DFT results

With HSE, we obtain for SnBaO3 (space group No. 166) a theoretical energy band gap of 3.99 eV. Experimentally, SnBaO3 (perovskite, Pm-3m) has a band gap of 3.1 eV. With HSE, we obtain for CuY6Cs5Se12 (space group No. 189) a theoretical energy band gap of 0.32 eV.